r2SCAN gives MgAgAu (No. 44) a bulk modulus B of 93 GPa.

r2SCAN predicts that Ti₃Zn₂Al₂ (No. 65) has a 44 component of the elastic stiffness tensor in Voigt notation of 54.9 GPa, a 55 component of the elastic stiffness tensor in Voigt notation of 101 GPa and a 66 component of the elastic stiffness tensor in Voigt notation of 107 GPa.

r²SCAN with HSE06 band edges predicts that substitutional Pb on the Bi site (Pb_Bi) in Bi₃Ga₅O₁₂ (No. 230) (optimal growth conditions for forming the defect) has an E_f(q = -1, EF = E_VBM) of 2.12 eV.

PET-MAD-S 1.6 (machine-learned potential) gives In₃NAs₂ (No. 156) (+1% (101̄0) biaxial strain) a cell volume per atom of 24 A^3/atom.

r2SCAN predicts that CsNaLiTaS₄ (No. 82) (P = 2 GPa) has a lattice parameter along the a axis of 6.928 angstrom, a c-axis length of 8.664 angstrom, a ρ_calc of 3.770 g/cm^3, a ⟨dNN⟩ of 2.502 angstrom, a shortest bond length from S to its first coordination sphere of 2.271 angstrom and a maximum first-shell bond length around sulfur of 2.504 angstrom.

r²SCAN+U gives Th₂PuO₆ (No. 164) a ΔE_hull of 10 meV atom⁻¹ and a ρ_calc of 10.47 g/cm^3.

r²SCAN+U predicts that Ba2NiTcO6 (R-3m) has a conduction-band effective mass of 7.10 m_0.

r²SCAN+rVV10 gives P-3m1 Sb2Te(0001) on P63/mmc Sr(0001) a work of interfacial separation of 1.37 J m-2, a shortest distance across the interface of 3.30 angstrom and a contact potential difference of 1.46 eV.

r2SCAN gives Ba₂In₁₅Bi₂ (No. 166) a density of states at the Fermi level of 0.44 per eV per atom.

r²SCAN shifted to the HSE06 gap gives Fr₂TlCuF₆ (No. 225) an optical absorption coefficient for vertical transitions at a wavelength of 589 nm of 6.3 per μm and a theoretical maximum power conversion efficiency of a 0.5 μm thick solar cell from direct absorption of 21.7 %.

r2SCAN predicts that Y₃FeAg (No. 11) has a density of states at the Fermi level of 0.65 per eV per atom.

PET-OMat-S+D3(BJ) (machine-learned potential) gives Be₂SnGeP₄ (No. 82) a softest optical mode frequency at q = 0 (negative if unstable) of 114.1 cm-1.